DFT results

r2SCAN predicts that ErYAl₂O₆ (Pmc2₁) (remark: 4f moments left out) has a magnetic moment per formula unit of 0.00 μB.
r2SCAN predicts that HfMn₂Pt₅ (I4/mmm) has a total spin moment per formula unit of 0.00 μB.
r2SCAN+U predicts that Ca₅MnO₆ (C2/m) has a total magnetic moment per formula unit of 0.00 μB.
r2SCAN+U gives Gd₂Ni₂O₅ (Cmcm) a total spin moment of 0.00 μB/formula unit.
r2SCAN gives NaSrLaZn3O6 (P212121) a total magnetic moment of 0.00 μB per formula unit.
r2SCAN+U predicts that nickel ferrite (NiFe₂O₄) (Pma2) has a total spin moment of 0.00 μB per formula unit.
PBE predicts that Ta3Nb2CrN6 (P3) (remark: another spin order may be lower) has a magnetic moment of 1.19 μB/formula unit.
r2SCAN predicts that CrPd₁₂ (Im3̄) (remark: not the ground state) has a net moment of 0.48 μB/formula unit.
r2SCAN gives LuMn₂Ge₂ (I4/mmm) (remark: other calculations of this phase find no net moment) a total spin moment of 7.14 μB/formula unit.
r2SCAN predicts that VHf2NbO8 (I-4) (remark: another spin order may be lower) has a net magnetic moment of 2.00 μB/formula unit.
PBE predicts that Mg₂CrTl₅B₂ (P4/mbm) (remark: another spin order may be lower) has a total magnetic moment per formula unit of 4.09 μB.
r2SCAN+rVV10 gives Zn(IO₃)(OH) (Cc) a total spin moment of 0.00 μB per formula unit.
PBEsol gives V₃S₂Se₃Te (Cm) (remark: another spin order may be lower) a total spin moment of 2.38 μB/formula unit.
r2SCAN+rVV10 predicts that MnVW₆Se₁₆ (Amm2) has a net moment per formula unit of 0.00 μB.
r2SCAN gives NaSrMoN₃ (Pna2₁) a total magnetic moment of 0.00 μB/formula unit.
HSEsol predicts that Mg₈Hg₃BeSe₁₂ (P1) has a magnetic moment of 0.00 μB per formula unit.